SCAN gives As3Ga2In2P in No. 156 a unit cell volume of 198.4 Å³ and a number of atoms in the cell of 8.
r2SCAN gives α-FSY in No. 129 a unit-cell volume of 97.32 Å³ and a number of atoms in the cell of 6.